First-principles data

We ran r2SCAN meta-GGA on the (001) surface of Li2TiF6 (P42/mnm) (ending in LiF2 over TiF2) and found that its isotropic part of the surface stress tensor (positive for tension) is 0.0 N/m. When the (001) facet of Cu2 O5 Sr3 (Immm) (terminated by O over Sr) is calculated with r2SCAN meta-GGA, the isotropic part of the surface stress tensor (positive for tension) is 1.8 N/m. When the (010) facet of F2 N1 P1 (Cmc21) (terminated by 2 F over P) is calculated with r2SCAN+rVV10, the isotropic part of the surface stress tensor (positive for tension) is 0.0 N/m. We ran r2SCAN meta-GGA on the (110) facet of In3 Mg1 (Pm-3m) (terminated by half a plane of MgIn over 2 In) and found that its isotropic part of the surface stress tensor (positive for tension) is 0.5 N/m.